DFT results

Q: What does PBEsol give for rhombohedral Nb2FeC (R-3m, #166)?
A: The total magnetic moment is 0.00 μB per formula unit.